First-principles data

At the r²SCAN+rVV10 level, Ba2IrCu in #160 shows an E_hull of 26 meV atom⁻¹, a cohesive energy per atom of 4.19 eV per atom, a density of states at the Fermi level of 0.35 per eV per atom, a band-structure Sommerfeld coefficient γ_band of 3.28 mJ/(mol K²), a D_calc of 6.41 g/cm3 and a ΔE_f with SOC of -0.132 eV per atom.

According to DFT-r2SCAN, SrZn2 in #74 has an E_hull of 0.0 meV atom⁻¹, a cohesive energy per atom of 1.83 eV per atom, a density of states at the Fermi level of 0.52 per eV per atom, a band-structure Sommerfeld coefficient γ_band of 3.69 mJ/(mol K²) and a D_calc of 5.18 g/cm3.

At the r²SCAN+rVV10 level, Ni2RhSe6 in #12 shows an E_hull of 16 meV atom⁻¹, a cohesive energy per atom of 3.93 eV per atom, a density of states at the Fermi level of 0.24 per eV per atom, a band-structure Sommerfeld coefficient γ_band of 5.13 mJ/(mol K²) and a D_calc of 6.91 g/cm3.

According to DFT-r2SCAN, V4FePt5 in #123 has an E_hull of 61 meV atom⁻¹, a cohesive energy per atom of 5.74 eV per atom, a density of states at the Fermi level of 0.56 per eV per atom, a band-structure Sommerfeld coefficient γ_band of 13.2 mJ/(mol K²), a D_calc of 14.67 g/cm3 and a ΔE_f with SOC of -0.562 eV per atom.